Zn2GeSiN4 [I-42m] by r²SCAN → linear pressure coefficient of E_g 35.5 meV/GPa, calculated hydrostatic deformation potential of the gap (dE_g/dlnV) -7.31 eV, calculated derivative of the smallest direct gap with respect to ln V -6.92 eV, hydrostatic bulk modulus 206 GPa
Li₂GaBS₄ [#82] by r²SCAN → B quadrupolar coupling constant C_Q (absolute value) 0.065 MHz, highest B NQR frequency 0.033 MHz, EFG V_zz (S) 11.9 ×10²¹ V/m², EFG asymmetry parameter η at the S site 0.96, S quadrupolar coupling constant C_Q (absolute value) 19.9 MHz, highest S NQR frequency 11.4 MHz
Pb4ZrTi3O12 [I4mm], (100) surface, ending in half a plane of Pb4O4 over ZrTi3O8 by r²SCAN → surface energy per unit area 0.8 J m⁻²
PbLa₂Br₂ [#166] by r2SCAN+rVV10 → mean Bader effective charge Q_B of Pb -1.79 e, mean Bader effective charge Q_B of La 1.66 e, mean Bader effective charge Q_B of Br -0.76 e
Cu₈As₂P [#71] by r²SCAN → shortest Cu–P bond length 2.41 Å, distance between nearest copper atoms 2.51 Å, shortest Cu–As bond length 2.56 Å
LaYO3 [Ibca] by r²SCAN → frequency-pressure slope of the highest phonon mode 5.3 cm-1/GPa, mode Grüneisen parameter of the highest-frequency phonon 1.26, minimum mode Grüneisen parameter for frequencies at or above 50 cm-1 -1.7, bulk modulus 134 GPa
ordered Sn₀.₅Ge₀.₅ [#187], uniaxial strain ∥ [0001]: -2% by r²SCAN → volume 28 Å3/atom
ordered GaP₀.₂₅As₀.₂₅Sb₀.₅ [#160], pressurized to 1.5 GPa by r²SCAN → min. optical phonon freq. at Γ (imag. as negative) 41.05 cm⁻¹
LaFe6Sn6 [P6/mmm] by r²SCAN → Sn 5s PDOS per atom integrated over occupied states 1.4, Sn 5s-band center vs. E_F (occupied states) -7.78 eV, Sn 5p PDOS per atom integrated over occupied states 2.9, Sn 5p-band center vs. E_F (occupied states) -3.53 eV
CuCd2GaTe4 [I-42m] by r2SCAN+rVV10 → single-crystal elastic constant C11 63.3 GPa, single-crystal elastic constant C12 40.5 GPa, single-crystal elastic constant C13 41.5 GPa, single-crystal elastic constant C33 67.8 GPa, single-crystal elastic constant C44 24.8 GPa, single-crystal elastic constant C66 26.7 GPa
Fd-3m Ca2Nb2O7(110) on F-43m InP(110) by r2SCAN+rVV10 → work of separation 0.176 J m⁻², minimum interfacial distance 1.68 Å, interfacial dipole -1.23 eV
ordered PbS₀.₂₅Se₀.₂₅Te₀.₅ [#156], at the lattice parameters of Hg₄SSeTe₂ by SevenNet-l3i5 (machine-learned potential) → min. optical phonon freq. at Γ (imag. as negative) -30.98 cm⁻¹